{"compound": "Co2Si-type Sr2Ge", "method": "r2SCAN", "ρ_calc [g/cm3]": 4.08, "formation energy ΔEcp relative to the most competing phases [meV per atom]": -59, "E_coh [eV per atom]": 3.14}
{"compound": "Pt2AuB", "space_group": "R3m", "method": "r2SCAN", "Pt 5d contribution to N(EF) in states per eV per Pt atom": 0.22, "Au 5d contribution to N(EF) in states per eV per Au atom": 0.10, "B 2p contribution to N(EF) in states per eV per B atom": 0.24}
{"compound": "IrRhNi2", "space_group": "I-4m2, #119", "method": "r2SCAN", "average volume per atom [Å³/atom]": 12.2}
{"compound": "HfTiNbSn", "space_group": "P4mm", "method": "HSE06", "remark": "without LO-TO splitting", "highest-frequency Γ mode without LO–TO splitting [cm-1]": 259}
{"compound": "YScF6", "space_group": "Fm-3m", "system": "holes", "method": "HSE06+SOC", "thermoelectric power (TEP) at room temperature with doping of 1e+18 per cubic centimetre [μV/K]": 825, "thermoelectric power (TEP) at room temperature with doping of 1e+19 per cubic centimetre [μV/K]": 627, "thermoelectric power (TEP) at room temperature with doping of 1e+20 per cubic centimetre [μV/K]": 429, "thermoelectric power (TEP) at room temperature with doping of 1e+21 per cubic centimetre [μV/K]": 231}
{"compound": "CaMgAu2Ga2", "space_group": "P-3m1", "method": "r2SCAN", "Ca 3d contribution to N(EF) in states per eV per Ca atom": 0.35, "Au 5d contribution to N(EF) in states per eV per Au atom": 0.075, "Ga 4s contribution to N(EF) in states per eV per Ga atom": 0.039, "Ga 4p contribution to N(EF) in states per eV per Ga atom": 0.59}
{"compound": "K2MgCrF6", "space_group": "I4/mmm, #139", "method": "r²SCAN+U", "zz component of the K electric-field-gradient tensor in its principal axis system [×10²¹ V/m²]": 0.60, "EFG asymmetry (K)": 0.00, "size of the K NMR quadrupolar coupling CQ [MHz]": 0.871, "position of the highest-frequency peak in the potassium NQR spectrum [MHz]": 0.436, "zz component of the Mg electric-field-gradient tensor in its principal axis system [×10²¹ V/m²]": -1.02, "EFG asymmetry (Mg)": 0.00}
{"compound": "Sr2Pt3Si5", "space_group": "Ibam, #72", "method": "r2SCAN", "shear modulus G [GPa]": 56.5, "Young's modulus of elasticity [GPa]": 146, "Poisson's ratio ν": 0.30, "ρ_calc [g/cm3]": 8.25, "modulus of hydrostatic compression [GPa]": 119}